{"formula": "Ba2TiSnO6", "sg": "Fm-3m, no. 225", "xc": "r²SCAN", "unit cell volume [Å³]": 537.8, "number of formula units Z": 4}
{"formula": "rock-salt ScN", "sg": "Fm-3m", "xc": "rev-vdW-DF2", "volume of the conventional unit cell [Å³]": 90.87, "number of formula units Z": 4}
{"formula": "RuIrO4", "sg": "P-42_1m, no. 113", "xc": "GGA-PBEsol", "cell volume [Å³]": 125.3, "number of formula units Z": 2}
{"formula": "LiBaP", "sg": "P6_3/mmc, no. 194", "xc": "r²SCAN", "unit cell volume (Z = 2) [Å³]": 153.6}
{"formula": "ThIrC2", "sg": "Amm2, no. 38", "xc": "r²SCAN", "unit cell volume (8 atoms) [Å³]": 118.0}
{"formula": "NpPd3", "sg": "P6_3/mmc, no. 194", "xc": "GGA-PBEsol", "unit cell volume [Å³]": 270.4, "number of atoms in the cell": 16}
{"formula": "GeSn5N8", "sg": "Pm, no. 6", "xc": "MACE-MPA-0 (machine-learned potential)", "unit cell volume [Å³]": 228.4, "number of formula units Z": 1, "volume per atom [Å³]": 16.31}
{"formula": "Hg6Sb5Br7", "sg": "Pa-3, no. 205", "xc": "r2SCAN+rVV10", "cell volume (72 atoms) [Å³]": 2225}
{"formula": "Ta2RhNi8", "sg": "C2/m, no. 12", "xc": "GGA-PBEsol", "unit cell volume [Å³]": 260.2, "number of atoms in the cell": 22, "volume per atom [Å³]": 11.83}
{"formula": "YbMgGa4", "sg": "P-6m2, no. 187", "xc": "r²SCAN", "unit cell volume [Å³]": 113.7, "number of formula units Z": 1}
{"formula": "Fr2Se3", "sg": "Cmc2_1, no. 36", "xc": "r2SCAN+D3(BJ)", "unit cell volume (20 atoms) [Å³]": 789.8, "volume per atom [Å³]": 39.49}
{"formula": "Ca3AuIn2", "sg": "P4/mmm", "xc": "r²SCAN", "unit cell volume (6 atoms) [Å³]": 159.7}
{"formula": "K2NiF4-type Ba2ZrO4", "xc": "GGA-PBE", "volume of the unit cell [Å³]": 243.6, "number of formula units Z": 2}
{"formula": "CoGaNbO6", "sg": "C2", "xc": "r2SCAN+U", "unit-cell volume (18 atoms) [Å³]": 219.6}
{"formula": "InZnF3", "sg": "Pm-3m, no. 221", "xc": "LDA", "cell volume V (Z = 1) [Å³]": 65.40}
{"formula": "Ac2BiPo", "sg": "R-3m, no. 166", "xc": "r²SCAN", "cell volume (hexagonal axes) [Å³]": 489.4, "number of formula units Z": 3}
{"formula": "WP", "sg": "P6_3mc, no. 186", "xc": "GGA-PBE", "volume of the conventional unit cell (4 atoms) [Å³]": 65.31}
{"formula": "Sr2NI", "sg": "R-3m, no. 166", "xc": "GGA-PBEsol", "unit cell volume (hexagonal axes, Z = 3) [Å³]": 314.0}
{"formula": "rock salt CdTe", "sg": "Fm-3m, no. 225", "xc": "WC", "conventional cell volume (Z = 4) [Å³]": 214.8}
{"formula": "Cd2SnBi2", "sg": "P-3m1", "xc": "r²SCAN", "volume of the unit cell (Z = 2) [Å³]": 363.5}
{"formula": "Mo3W3Pt2", "sg": "R32", "xc": "OFR2", "unit cell volume (hexagonal axes) [Å³]": 370.5, "number of formula units Z": 3, "volume per atom [Å³]": 15.44}
{"formula": "Ca9Pd", "sg": "P-31m", "xc": "r²SCAN", "conventional cell volume (Z = 1) [Å³]": 399.9}
{"formula": "PtS2", "sg": "Pbca, no. 61", "xc": "r2SCAN+D4", "unit cell volume [Å³]": 242.4, "number of atoms in the cell": 12}
{"formula": "PdH", "sg": "Fm-3m, no. 225", "xc": "OFR2", "volume of the conventional unit cell [Å³]": 68.00, "number of formula units Z": 4, "volume per atom [Å³]": 8.500}